| crystal | space group | case | theory | remark | electron effective mass [mₑ] |
|---|---|---|---|---|---|
| orthorhombic HgNa2Br2Cl2 | Cmmm | - | BEEF-vdW | - | 0.42 |
| rhombohedral SrAl2O7B2 | R-3c | - | DFT (r2SCAN) | - | 0.55 |
| Ag2CdZnF8 | P-1 | - | DFT (r2SCAN) | - | 5.40 |
| CsRb4ICl4 | Imm2 | - | DFT (r2SCAN) | - | 0.42 |
| rhombohedral ZrNiF6 | R-3 | - | r2SCAN+U | - | 30.00 |
| Li2Ni(PO4)F | Pnma | - | r2SCAN+U | - | 19.00 |
| trigonal ZnCa2S3 | P-3m1 | - | hybrid DFT (HSE06) | - | 0.45 |
| monoclinic RbAuN12 | C2/c | - | DFT (r2SCAN) | - | 4.50 |
| C28H12F4N4O2S2 | P-1 | at 4 GPa | r2SCAN+D3(BJ)-ATM | doubtful | 1.26 |
| hexagonal SrSe | P63/mmc | - | r2SCAN+rVV10 | - | 0.46 |
| BaSn2Te3 | C2/c | - | r2SCAN+rVV10 | - | 0.36 |
| monoclinic Al2S3 | Cm | - | hybrid DFT (HSE06) | - | 0.41 |
| rhombohedral Ag3K3P2 | R-3m | - | GAM | doubtful | 0.35 |
| BeMg3S2Te2 | R3m | - | HISS | - | 0.27 |
| LiCaPaS4 | Imma | - | r2SCAN+rVV10 | - | 7.30 |
| InAsO4 | I-4 | - | mBJ | - | 0.71 |
| monoclinic ZrCaSiO5 | C2/c | - | DFT (r2SCAN) | - | 1.20 |
| trigonal TiZrHfS6 | P3m1 | - | rVV10 | doubtful | 1.02 |
| monoclinic BiPS4 | P21/c | - | r2SCAN+rVV10 | - | 0.81 |
| BaSr2MgP2O | I4mm | - | DFT-PBEsol | - | 0.32 |
| orthorhombic GaAl5P5As | Pmm2 | +2.25% shear strain between [001] and [010] | GLLB-SC | - | 0.34 |
| monoclinic C8H12Cl2N6O4 | C2/c | - | r2SCAN+rVV10 | - | 14.00 |
| trigonal Cu2Mg2Sr3P4 | P-3m1 | - | DFT (r2SCAN) | - | 0.72 |
| monoclinic K2Se2O7 | C2/c | - | DFT (r2SCAN) | - | 0.78 |